First-principles data

According to HSE06, a vacancy on the Hf sublattice (V_Hf) in HfBaN2 (P4/nmm) has a (3-/-) transition level above the valence band of 1.17 eV, a (3-/-) transition level below the conduction band of 1.11 eV, a (4-/3-) transition level above the valence band of 1.73 eV and a (4-/3-) transition level below the conduction band of 0.56 eV. According to r²SCAN, a neutral vacancy on the Sn sublattice (V_Sn) in SnCoMn2 (Imm2) (Sn-rich chemical potentials) (remark: ends as Co on Sn's site beside a vacancy of Co) has an energy of formation of 1.12 eV. At the r²SCAN level, AgSCN (silver sulfocyanide) (R3m) shows a magnetic moment per atom of 0.00 Bohr magnetons per atom. At the r2SCAN+rVV10 level, Al2Cs3P3 (P2_1/m) shows a bulk modulus of 28 GPa. At the PBEsol level, RuCo2Si2 (I4/mmm) (under biaxial strain of +2% in the (001) plane) (remark: without LO-TO splitting) shows a highest Γ-point phonon frequency of 523 cm^-1. According to r²SCAN, CuSO4 (cupric sulfate) (P-42c) has a shortest S–O bond length of 1.49 Å and a shortest Cu–O bond length of 1.96 Å. At the r2SCAN+rVV10 with HSE06 band edges level, Fm-3m SrO(100) covered by P6_3/mmc Nb2AlC(0001) (remark: this method failed a lab check: a barrier's change between two metals on one substrate) shows an electron injection barrier of 1.37 eV and a hole injection barrier of 3.40 eV. At the r2SCAN+rVV10 level, SbTe2Se6 (C2/m) shows a bulk resistivity times mean free path along the axis where the product is largest of 78.9 ×10⁻¹⁶ Ω m². At the r²SCAN level, BiCa3Na2O6 (C2/m) shows a V_zz(Na) of 0.28 ×10²¹ V/m², an asymmetry parameter of the electric field gradient at Na of 0.09, a size of the Na NMR quadrupolar coupling C_Q of 0.707 MHz, a frequency of the uppermost Na NQR line of 0.354 MHz, a V_zz(Bi) of -6.74 ×10²¹ V/m² and an asymmetry parameter of the electric field gradient at Bi of 0.58. According to r2SCAN+rVV10, Al2Ce3I2 (C2/m) has an average net Bader charge per Ce atom of 1.22 e, an average net Bader charge per Al atom of -1.05 e and an average net Bader charge per I atom of -0.77 e. According to r2SCAN+rVV10, ZrSe3 (zirconium triselenide) (P2_1/m) has a Pugh ratio (K/G) of 1.67, a longitudinal sound velocity of 3.46 km s⁻¹, a transverse sound velocity of 2.00 km s⁻¹, an average acoustic velocity of 2.22 km s⁻¹, a Debye temperature of 228 K and a κ_min of 0.50 W/mK. At the r²SCAN level, a neutral vacancy on the Si sublattice (V_Si) (site 8 of 8) in GeSi11 (Fmm2) (supercell size: 36 atoms, chemical potential limit: Ge-rich) shows an energy of formation of 3.78 eV. According to HSE06, negative charge carriers (e⁻) in rock-salt erbium monoantimonide has a thermoelectric power (TEP) at 900 K with doping of 1e+18 per cubic centimetre of -13 μV/K, a thermoelectric power (TEP) at 900 K with doping of 1e+19 per cubic centimetre of -13 μV/K, a thermoelectric power (TEP) at 900 K with doping of 1e+20 per cubic centimetre of -15 μV/K and a thermoelectric power (TEP) at 900 K with doping of 1e+21 per cubic centimetre of -24 μV/K. At the r²SCAN level, Nb5Si3/CdZnTe2(001) shows a specific interface energy γ_i of 1.21 J m⁻². At the HSE06 level, Cs2TlTiBr6 (P-1) shows a calculated bandgap of 2.54 eV. At the r2SCAN+rVV10 level, Sr(ClO4)2·9H2O (Cmcm) shows an effective mass of electrons of 0.55 mₑ. At the r²SCAN level, Ag2SrSiSe2S2 (C2) shows a DOS-weighted average of E − E_VBM over occupied S 3p states of -4.02 eV. At the r2SCAN+rVV10 level, PdCs2I6 (Fm-3m) (remark: without LO-TO splitting) shows a highest Γ-point phonon frequency of 199 cm^-1. According to r²SCAN, rutile MgF2 (P42/mnm) has a F 2p orbital occupancy per atom of 5.8 and a DOS-weighted average of E − E_VBM over occupied F 2p states of -1.60 eV. According to r2SCAN with HSE06 band edges, substitutional Ti on the Ta site (Ti_Ta) in AlTaO4 (aluminum orthotantalate) (C2/m) has a no-phonon line energy for electron trapping by the defect in charge state 0 of 4.44 eV, a d_FC (electron capture, initial charge state 0) of 1.32 eV, a mean phonon energy ħω for electron capture at q = 0 of 69 meV, a lower bound on the Huang–Rhys factor S for electron capture in charge state 0 of 19.2, a classical energy barrier to non-radiative electron capture by the defect in charge state 0 of 1.84 eV and a luminescence band maximum for radiative capture of an electron by the defect with charge 0 of 3.12 eV. According to HSE06, the In-H pair (In_Ga–H_i) in α-gallium mononitride (remark: shallow levels aren't counted) has a maximum stable charge of 1 e and a minimum stable charge of -1 e. According to r2SCAN+rVV10, 2H-TaS2 (P63/mmc) has a dω_max/dP of 6.2 cm-1/GPa, a Grüneisen parameter of the highest-frequency mode of 0.54, a lowest Grüneisen parameter among modes from 50 cm-1 upward of 0.19 and a B_0 of 35 GPa. At the HSE06 level, InAl2N3 (P3m1) (+1.5% uniaxial strain along [0001]) shows a calculated E_g^dir of 2.169 eV. According to r²SCAN, Ni7Ti3 (C2/m) has an E_f of -0.41 eV/atom.